DFT results

## orthorhombic Li₅NBr₂ in #71, electron transport
HSE06 + spin-orbit coupling results
Seebeck coefficient α for a doping density of 1e+18/cm³ at 600 K: -456 μV K⁻¹
Seebeck coefficient α for a doping density of 1e+19/cm³ at 600 K: -262 μV K⁻¹
Seebeck coefficient α for a doping density of 1e+20/cm³ at 600 K: -99 μV K⁻¹

## tetragonal Cs₃ZnCl₅ in #140, mobile holes (h⁺)
r2SCAN + spin-orbit coupling results
remark: The holes are so heavy that they may hop rather than move in bands, which the calculation assumes
Seebeck coefficient α for a doping density of 1e+18/cm³ at 600 K: 803 μV K⁻¹
Seebeck coefficient α for a doping density of 1e+19/cm³ at 600 K: 604 μV K⁻¹
Seebeck coefficient α for a doping density of 1e+20/cm³ at 600 K: 405 μV K⁻¹
Seebeck coefficient α for a doping density of 1e+21/cm³ at 600 K: 204 μV K⁻¹

## vaterite-type yttrium orthoborate in #15, mobile holes (h⁺)
r2SCAN + spin-orbit coupling results
Seebeck coefficient α for a doping density of 1e+18/cm³ at 600 K: 797 μV K⁻¹
Seebeck coefficient α for a doping density of 1e+19/cm³ at 600 K: 598 μV K⁻¹
Seebeck coefficient α for a doping density of 1e+20/cm³ at 600 K: 400 μV K⁻¹
Seebeck coefficient α for a doping density of 1e+21/cm³ at 600 K: 202 μV K⁻¹

## monoclinic Ba₂Nb₂O₇ in #12, mobile holes (h⁺)
r2SCAN + spin-orbit coupling results
Seebeck coefficient α for a doping density of 1e+18/cm³ at 600 K: 771 μV K⁻¹
Seebeck coefficient α for a doping density of 1e+19/cm³ at 600 K: 572 μV K⁻¹
Seebeck coefficient α for a doping density of 1e+20/cm³ at 600 K: 375 μV K⁻¹
Seebeck coefficient α for a doping density of 1e+21/cm³ at 600 K: 182 μV K⁻¹

## monoclinic Ag₂CdSiTe₂Se₂ in #5, electron transport
HSE06 + spin-orbit coupling results
Seebeck coefficient α for a doping density of 1e+18/cm³ at 600 K: -328 μV K⁻¹
Seebeck coefficient α for a doping density of 1e+19/cm³ at 600 K: -150 μV K⁻¹
Seebeck coefficient α for a doping density of 1e+20/cm³ at 600 K: -63 μV K⁻¹

## orthorhombic CdBeS₂ in #26, mobile holes (h⁺)
HSE06 + spin-orbit coupling results
Seebeck coefficient α for a doping density of 1e+18/cm³ at 600 K: 593 μV K⁻¹
Seebeck coefficient α for a doping density of 1e+19/cm³ at 600 K: 395 μV K⁻¹
Seebeck coefficient α for a doping density of 1e+20/cm³ at 600 K: 208 μV K⁻¹
Seebeck coefficient α for a doping density of 1e+21/cm³ at 600 K: 84 μV K⁻¹

## monoclinic CaLaAl₃O₇ in #4, electron transport
r2SCAN + spin-orbit coupling results
Seebeck coefficient α for a doping density of 1e+18/cm³ at 600 K: -505 μV K⁻¹
Seebeck coefficient α for a doping density of 1e+19/cm³ at 600 K: -309 μV K⁻¹
Seebeck coefficient α for a doping density of 1e+20/cm³ at 600 K: -131 μV K⁻¹
Seebeck coefficient α for a doping density of 1e+21/cm³ at 600 K: -12 μV K⁻¹

## Be2SiO4 in R-3, holes
HSE06 + spin-orbit coupling results
Seebeck coefficient α for a doping density of 1e+18/cm³ at 600 K: 791 μV K⁻¹
Seebeck coefficient α for a doping density of 1e+19/cm³ at 600 K: 593 μV K⁻¹
Seebeck coefficient α for a doping density of 1e+20/cm³ at 600 K: 395 μV K⁻¹
Seebeck coefficient α for a doping density of 1e+21/cm³ at 600 K: 204 μV K⁻¹

## TeSe2 in P21, holes
r2SCAN + spin-orbit coupling results
remark: The undoped crystal's own electrons and holes change the coefficient by 10 μV/K or more up to 10¹⁸ per cm³ at 900 K, and the second set's often at heavier doping and lower temperature too. Those values hang on the gap, and on giving electrons and holes the same relaxation time. r2SCAN usually makes a gap too narrow. HSE06 gives these bands a gap of 1.25 eV
Seebeck coefficient α for a doping density of 1e+18/cm³ at 600 K: 589 μV K⁻¹
Seebeck coefficient α for a doping density of 1e+19/cm³ at 600 K: 393 μV K⁻¹
Seebeck coefficient α for a doping density of 1e+20/cm³ at 600 K: 208 μV K⁻¹
Seebeck coefficient α for a doping density of 1e+21/cm³ at 600 K: 63 μV K⁻¹

## orthorhombic BaBiO(BO₃) in #62, electron transport
r2SCAN + spin-orbit coupling results
Seebeck coefficient α for a doping density of 1e+18/cm³ at 600 K: -713 μV K⁻¹
Seebeck coefficient α for a doping density of 1e+19/cm³ at 600 K: -515 μV K⁻¹
Seebeck coefficient α for a doping density of 1e+20/cm³ at 600 K: -322 μV K⁻¹
Seebeck coefficient α for a doping density of 1e+21/cm³ at 600 K: -153 μV K⁻¹

## Tl2TeCl6 in Fm-3m, electrons
HSE06 + spin-orbit coupling results
Seebeck coefficient α for a doping density of 1e+18/cm³ at 600 K: -648 μV K⁻¹
Seebeck coefficient α for a doping density of 1e+19/cm³ at 600 K: -450 μV K⁻¹
Seebeck coefficient α for a doping density of 1e+20/cm³ at 600 K: -257 μV K⁻¹
Seebeck coefficient α for a doping density of 1e+21/cm³ at 600 K: -91 μV K⁻¹

## monoclinic La₂AlN₃ in #15, mobile holes (h⁺)
HSE06 + spin-orbit coupling results
Seebeck coefficient α for a doping density of 1e+18/cm³ at 600 K: 714 μV K⁻¹
Seebeck coefficient α for a doping density of 1e+19/cm³ at 600 K: 516 μV K⁻¹
Seebeck coefficient α for a doping density of 1e+20/cm³ at 600 K: 320 μV K⁻¹
Seebeck coefficient α for a doping density of 1e+21/cm³ at 600 K: 143 μV K⁻¹